Simulation summary

Y2IrGa3 [P63/mmc] / r2SCAN / site moments (Y) 0.08 μB / site moments (Ir) -0.04 μB
Ni5PtCo2 [I4/mmm, tetragonal] / HSE06 (remark: doubtful: the cell isn't fully relaxed) / formation energy -0.24 eV per atom